crystal & symmetry & method & remark & result \\
\hline
SrMgZn & P4/nmm & DFT (PBEsol) & - & cell volume 163.3 Å³; number of atoms in the cell 6 \\
In4PAs2Sb & Pmm2 & GFN1-xTB (tight binding) & - & unit cell volume 232.3 Å³; number of formula units Z 1; volume per atom 29.03 Å³ \\
HfZrO4 & I-4m2 & DFT (r2SCAN) & - & volume of the unit cell 169.8 Å³; number of atoms in the cell 12 \\
half-Heusler TiPdSn & F-43m & MACE-MPA-0 (machine-learned potential) & - & unit cell volume 239.5 Å³; number of formula units Z 4 \\
BeZn2Te3 & Imm2 & PET-OMAD-S+D3(BJ) (machine-learned potential) & - & unit cell volume (Z = 2) 299.3 Å³ \\
TaPSe & Immm & SG4 & - & unit cell volume (12 atoms) 202.4 Å³; volume per atom 16.86 Å³ \\
FeCoNi & P3m1 & SevenNet-l3i5 (machine-learned potential) & - & cell volume (3 atoms) 32.67 Å³; volume per atom 10.89 Å³ \\
TiPtAu2 & Cmcm & SevenNet-0 (machine-learned potential) & doubtful: it relaxed to a cell whose proportions differ from the given one's by over 8% & unit cell volume 264.7 Å³; number of formula units Z 4; volume per atom 16.54 Å³ \\
pyrite-type RuTe2 & - & DFT (PBE) & - & unit cell volume 269.7 Å³; number of formula units Z 4 \\
ZrSn3S8 & R-3m & DFT (r2SCAN) & - & unit cell volume (hexagonal axes) 858.1 Å³; number of formula units Z 3 \\
Mo8IrRuPt4Ni2 & Imm2 & PET-OMat-S (machine-learned potential) & - & volume of the unit cell (Z = 2) 473.4 Å³ \\
MoReSSe3 & P3m1 & PBE+D3(BJ) & - & unit cell volume 113.5 Å³; number of formula units Z 1; volume per atom 18.92 Å³ \\